First-principles data

Within r2SCAN+rVV10, C7H11N3O3 in No. 2 is found to have an electron effective mass at 5° from the normal to the ac plane of 2.0 m0, an electron effective mass in a direction tilted 4 degrees from the perpendicular to the ab plane of 11 m0 and a me* (5° from [100]) of 13 m0. Within r2SCAN, Sc2PdPt9 in P4/mmm is found to have an Im ε_inter at ħω = 0.5 eV of 97, an Im ε_inter at ħω = 0.75 eV of 65, an Im ε_inter at ħω = 1 eV of 43, an Im ε_inter at ħω = 1.25 eV of 36, an Im ε_inter at ħω = 1.5 eV of 31 and an Im ε_inter at ħω = 2 eV of 25. KSrReH9 in No. 62 was studied in r2SCAN, where its width of the energy range where the principal components of Re ε differ in sign equals 0.16 eV and its average interband ε₂ between 800 and 2500 nm equals 4.3. RbK2H3 in No. 164 was studied in r2SCAN, where its electron band mass equals 0.53 m0. Within r2SCAN, Ni3In2S2 in No. 166 is found to have a bulk elastic modulus of 87 GPa. RhPt3B in No. 71 was studied in r2SCAN, where its (ρλ)_max (worst transport axis) equals 8.91 ×10⁻¹⁶ Ω m². MgAu3 in No. 139 was studied in r2SCAN, where its (ρλ)_max (worst transport axis) equals 17.9 ×10⁻¹⁶ Ω m². Hf4ZrN6 in No. 63 was studied in r2SCAN, where its bulk elastic modulus equals 242 GPa. CuAuSb in No. 216 was studied in r2SCAN, where its Cu 3d contribution to N(EF) in states per eV per Cu atom equals 0.12, its Au 5d contribution to N(EF) in states per eV per Au atom equals 0.12, its Sb 5s contribution to N(EF) in states per eV per Sb atom equals 0.038 and its Sb 5p contribution to N(EF) in states per eV per Sb atom equals 0.57. InI2 in No. 52 was studied in HSE06, where its electronic dielectric constant equals 4.79, its real part of the refractive index equals 2.19, its double refraction equals 0.091, its optical reflectivity at photon energies below Eg equals 0.139 and its electronic dipole polarizability equals 16.9 Å³ per formula unit. BaCeAgTe2Se in No. 63 was studied in r2SCAN+rVV10, where its energy above the ground-state hull equals 0.0 meV/atom, its E_coh equals 4.53 eV per atom, its calculated density equals 6.33 g/cm³ and its E_form (SOC) equals -1.617 eV per atom. Ti6Co2Zn in No. 71 was studied in r2SCAN, where its density of states at the Fermi level equals 0.83 per eV per atom.